Simulation summary

1. Sn₄Cu₃RhLa₂ [P-4m2]: r2SCAN ε′(633 nm) -4.6, imaginary permittivity ε″ at 633 nm 18
2. Zn₂Si₂SbAs₃ [C2], V(Si) defect, in the growth environment that most promotes this defect: r2SCAN with HSE06 band edges (remark: further charges may be stable) formation energy (charge +2, Fermi level at VBM) 1.46 eV, formation energy (charge +1, Fermi level at VBM) 1.46 eV, formation energy (charge 0, Fermi level at VBM) 1.73 eV, formation energy (charge -1, Fermi level at VBM) 2.77 eV, formation energy (charge -2, Fermi level at VBM) 3.60 eV, formation energy (charge -3, Fermi level at VBM) 4.83 eV